DFT results

Formula  Space group  Method  Result
Hf2GeSiO8  Pm  GGA-PBEsol  unit cell volume 125.7 Å³; number of formula units Z 1; volume per atom 10.47 Å³
rock-salt SnSb  Fm-3m  MACE-MPA-0 (machine-learned potential)  conventional cell volume 234.7 Å³; number of atoms in the cell 8; volume per atom 29.34 Å³
KU2Se6  Immm  r2SCAN+rVV10  volume of the unit cell 488.0 Å³; number of formula units Z 2
rhombohedral zinc tantalum niobium nitride Zn2TaNb3N8  #166  mBEEF  cell volume V (hexagonal axes) 499.0 Å³; number of formula units Z 3
tetragonal Ni-Rh compound NiRh2  #139  GGA-PBEsol  unit cell volume 75.21 Å³; number of atoms in the cell 6
cubic potassium lithium silver chloride KLi4Ag3Cl12  #204  r²SCAN  unit cell volume (40 atoms) 853.6 Å³
B2 IrAl  #221  MACE-MPA-0 (machine-learned potential)  volume of the conventional unit cell (Z = 1) 27.26 Å³
CaCu2SiSe4  I-42m  r2SCAN+D3(BJ)-ATM  unit cell volume 362.8 Å³; number of atoms in the cell 16; volume per atom 22.67 Å³